HSE06 gives the (0001) surface plane of SrCrTeO6 (P312, trigonal) (outermost layer a half-occupied layer of Sr, subsurface 3 O, from the bulk band edges) a surface ionization energy of 5.08 eV.

Experiment gives CdS (P63mc) a surface ionisation energy of 7.21 eV. HSE06 predicts that the (11-20) surface plane of CdS (R3m, rhombohedral) (outermost layer CdS, subsurface CdS, from the bulk band edges) has a surface ionization energy of 6.68 eV.

r2SCAN gives the (001) surface plane of Ag2Al2TeS3 (C2, monoclinic) (outermost layer S, subsurface Al, from the bulk band edges) a surface ionization energy of 6.25 eV.

r2SCAN gives the (100) surface plane of Bi10O12(SeO4)3 (C2, monoclinic) (outermost layer O, subsurface Bi, from the bulk band edges) a surface ionization energy of 6.74 eV.